Simulation summary

r2SCAN0 gives C14 ScFe2 a cell volume (Z = 4) of 190.3 Å³ and a volume per atom of 15.86 Å³.